tin sulfide SnS₂ (P6₂22, No. 180); MACE-MPA-0 (machine-learned potential); unit cell volume (Z = 3) 337.4 Å³
V₄SiSe₈ (F4̄3m, No. 216); r2SCAN; unit cell volume (Z = 4) 1039 Å³; volume per atom 19.97 Å³
CaZrF6 (C2/m); r2SCAN; unit cell volume 310.6 Å³; number of formula units Z 2
lanthanum yttrium oxide LaYO₃ (P6̄m2, No. 187); LDA; cell volume V (Z = 1) 99.19 Å³
intermetallic SmZn₅ (P6/mmm, No. 191); SevenNet-l3i5 (machine-learned potential); unit cell volume 105.9 Å³; number of atoms in the cell 6
thorium ruthenium boride ThRu₂B₂ (Fddd, No. 70); r2SCAN; unit cell volume 594.8 Å³; number of formula units Z 8
eitelite Na₂Mg(CO₃)₂; HSE06; conventional cell volume (hexagonal axes, 33 atoms) 347.2 Å³
yttrium cobalt carbide Y₂CoC₄ (Ibam, No. 72); PBE; unit cell volume (28 atoms) 363.2 Å³